{"compound": "GaSF", "space_group": "R3m", "system": "at a pressure of 4 GPa", "method": "HSE06+D3", "calculated lowest direct band-gap energy E_dir [eV]": 4.812}
{"compound": "Hf5Au", "space_group": "P4/mmm", "method": "PBEsol+SOC", "DOS within ~0.2 eV of E_F [states/eV per atom]": 1.085}
{"compound": "Ca2MnRhO6", "space_group": "P21/m", "method": "r2SCAN+U", "average self-force constant of Ca [N/m]": 133, "average self-force constant of Mn [N/m]": 310, "average self-force constant of Rh [N/m]": 464, "average self-force constant of O [N/m]": 173}
{"compound": "LiEuVF6", "space_group": "C2/c", "method": "r2SCAN+U", "Curie temperature [K]": 38, "molecular-field ordering temperature [K]": 55, "Weiss constant θ [K]": 31, "bandwidth of spin-wave excitations [meV]": 18, "D_sw [meV Å²]": 15, "exchange stiffness [pJ/m]": 0.45}
{"compound": "CaIr2SiGe(100)", "space_group": "I4mm", "system": "thickness t = 4.1 Å", "method": "r2SCAN", "E_vac − E_F [eV]": 4.4}
{"compound": "OI-hafnium oxide", "system": "N_O center, Wyckoff site 8c, atomic coordinates 0.13, 0.71, 0.37", "method": "r2SCAN with HSE06 band edges", "zero-phonon line energy E_ZPL for capture of an electron by the defect with charge 0 [eV]": 3.57}
{"compound": "Sc3AgS", "space_group": "Pnma", "method": "r2SCAN", "real part of the relative permittivity at 633 nm": -2.7, "imaginary dielectric function ε_2(633 nm)": 10}
{"compound": "Mg2Pb3S5", "space_group": "R-3m", "system": "+2% uniaxial strain parallel to [1-100]", "method": "PBEsol", "softest optical mode frequency at q = 0 (negative if unstable) [cm^-1]": 38.24}
{"compound": "chromium(111) (Im-3m) deposited on cadmium sulfide (0001)A (P63mc)", "method": "r2SCAN+rVV10", "shortest distance across the interface [Å]": 2.25, "interfacial dipole energy [eV]": -0.479}
{"compound": "RbKPtH2", "space_group": "R3m", "method": "LDA", "softest optical mode frequency at q = 0 (negative if unstable) [cm^-1]": 77.39, "one-third of the trace of the high-frequency dielectric tensor": 3.540, "n_avg (long-wavelength limit, mean over directions)": 1.881, "birefringence (n_e − n_o)": -0.069}
{"compound": "Ba2Nb2O7", "space_group": "Cmc21", "system": "excess electron self-trapped as a small polaron", "method": "r2SCAN", "trapping energy E_trap [eV]": 0.32, "level position below the CBM [eV]": 1.00, "structural distortion energy ΔE_dist [eV]": 0.68}
{"compound": "Nb4Ru", "space_group": "C2/m", "method": "r2SCAN", "average volume of niobium atoms by Bader partitioning [Å^3]": 16.3, "average volume of ruthenium atoms by Bader partitioning [Å^3]": 19.8}